Simulation summary

Task: estimate the r2SCAN result for PbHgSe2 (P-3m1).
Answer: conventional cell volume 107.6 Å³ and number of atoms in the cell 4

Task: estimate the r2SCAN result for Ti3Ta2NbV3Ru3 (Cmm2).
Answer: conventional cell volume (Z = 2) 363.8 Å³

Q: What does PBEsol give for Ga3AlNSb3 (Pmm2, No. 25)?
A: The conventional cell volume is 187.5 Å³ and the number of formula units Z is 1.

Task: estimate the LDA result for Ne (Im-3m).
Answer: conventional cell volume (2 atoms) 27.61 Å³ and volume per atom 13.80 Å³

Q: What does BLYP give for Zn4Si (I4/m)?
A: The conventional cell volume (10 atoms) is 168.2 Å³.

Q: What does PBEsol give for Sr2MgBiP (Cmc21, No. 36)?
A: The conventional cell volume is 606.5 Å³ and the number of atoms in the cell is 20.

Q: What does r²SCAN+rVV10 give for RbNi3O6 (P63/mcm)?
A: The conventional cell volume is 268.8 Å³ and the number of atoms in the cell is 20.

Q: What does LDA give for niobium dioxide (Pa-3, No. 205)?
A: The conventional cell volume is 124.6 Å³ and the number of atoms in the cell is 12.

Task: estimate the HSE06 result for Zn3BeSe4 (P-43m, No. 215).
Answer: conventional cell volume (8 atoms) 172.0 Å³

Task: estimate the SevenNet-l3i5 (machine-learned potential) result for WCo12 (Im-3, No. 204).
Answer: conventional cell volume 298.9 Å³, number of atoms in the cell 26 and volume per atom 11.50 Å³

Q: What does PBE give for cubic calcium titanate?
A: The conventional cell volume is 58.85 Å³ and the number of formula units Z is 1.

Task: estimate the PBE+U result for NaMnSn3O8 (Cm).
Answer: conventional cell volume (Z = 2) 357.5 Å³

Q: What does r2SCAN give for LiSrLuS3 (C2/m, No. 12)?
A: The conventional cell volume (Z = 4) is 524.2 Å³.

Task: estimate the r²SCAN+rVV10 result for BaTc2As2 (I4/mmm, No. 139).
Answer: conventional cell volume (Z = 2) 216.4 Å³

Q: What does r2SCAN give for LiLaI2 (P-6m2, No. 187)?
A: The conventional cell volume (Z = 2) is 240.8 Å³.

Q: What does PET-MAD-S 1.6 (machine-learned potential) give for InGaAlBN4 (I-4)?
A: The conventional cell volume (16 atoms) is 166.1 Å³.

Q: What does PET-OMat-S (machine-learned potential) give for CaAuAg3 (I4mm, No. 107)?
A: The conventional cell volume is 221.6 Å³ and the number of atoms in the cell is 10.

Task: estimate the r2SCAN result for ZrCrGe (P4/nmm).
Answer: conventional cell volume 103.9 Å³ and number of formula units Z 2

Task: estimate the PET-OMAD-S (machine-learned potential) result for ordered AgAlS0.5Te1.5 (C2, No. 5).
Answer: conventional cell volume 437.2 Å³ and number of atoms in the cell 16

Q: What does r2SCAN give for copper(I) perrhenate (C2, No. 5)?
A: The conventional cell volume (36 atoms) is 858.6 Å³.

Q: What does LDA give for Sc2BiSe (C2/m, No. 12)?
A: The conventional cell volume (Z = 2) is 176.8 Å³.

Task: estimate the r2SCAN result for Ni3Cu5 (Cmmm, No. 65).
Answer: conventional cell volume 175.9 Å³, number of formula units Z 2 and volume per atom 10.99 Å³

Task: estimate the PBEsol result for SiO2 (Fd-3m).
Answer: conventional cell volume 411.1 Å³ and number of formula units Z 8

Task: estimate the SevenNet-l3i5+D3(BJ) (machine-learned potential) result for Zn3SiS2F6 (P-3m1, No. 164).
Answer: conventional cell volume (12 atoms) 199.4 Å³